First-principles data

orthorhombic Zr3VCo2 (Fmm2) by HSE06 hybrid DFT => conventional cell volume (Z = 4) 403.0 Å³
cubic Sc3Sn (Pm-3m) by DFT (PBEsol) => conventional cell volume (Z = 1) 87.64 Å³